| Formula | Space group | Theory | Remark | Result |
|---|---|---|---|---|
| Mg3Te2Se | Immm | LAK | - | unit-cell volume (12 atoms) 299.7 Å³ |
| NbWS4 | Cm | GFN1-xTB (tight binding) | - | unit-cell volume 195.6 Å³; number of formula units Z 2 |
| Sr2BaS3 | P-3m1 | DFT-LDA | - | unit-cell volume (6 atoms) 165.2 Å³ |
| MoW3As8Te8 | R3m | optB86b-vdW | - | unit-cell volume (hexagonal axes) 1514 Å³; number of formula units Z 3 |
| TaSb2 | P-1 | GGA-PBEsol | - | unit-cell volume (6 atoms) 132.8 Å³; volume per atom 22.13 Å³ |
| Ti3ThO8 | P2/c | HSE06 hybrid DFT | - | unit-cell volume 272.9 Å³; number of atoms in the cell 24; volume per atom 11.37 Å³ |
| Ba3SiSe5 | I4/mcm | mBEEF | - | unit-cell volume (36 atoms) 1127 Å³ |
| Ni5Mn | Cmmm | r2SCAN+rVV10 | - | unit-cell volume (Z = 2) 130.0 Å³; volume per atom 10.83 Å³ |
| MoNbC2 | P-6 | r2SCAN+D3(BJ)-ATM | - | unit-cell volume (12 atoms) 130.4 Å³ |
| CrS | P63/mmc | r2SCAN+rVV10 | not the ground state | unit-cell volume 66.00 Å³; number of atoms in the cell 4 |
| D03 W3Ta | - | PET-MAD-S 1.6 (machine-learned potential) | - | unit-cell volume 261.9 Å³; number of formula units Z 4 |
| InMgCsSb2 | I-4m2 | r2SCAN+rVV10 | - | unit-cell volume (10 atoms) 344.7 Å³ |
| Sn3NO4F3 | R3 | HSE06 hybrid DFT | doubtful: two programs disagree under PBEsol | unit-cell volume (hexagonal axes, 33 atoms) 622.1 Å³ |
| Mn5MgO8 | I-4m2 | r2SCAN+U | - | unit-cell volume 311.6 Å³; number of formula units Z 2; volume per atom 11.13 Å³ |
| NiCo5Pd2Ge4 | Fmm2 | r2SCAN meta-GGA | doubtful | unit-cell volume (Z = 4) 630.4 Å³ |
| WNb2Ge2 | P4/mbm | vdW-DF3-opt1 | - | unit-cell volume 159.8 Å³; number of formula units Z 2 |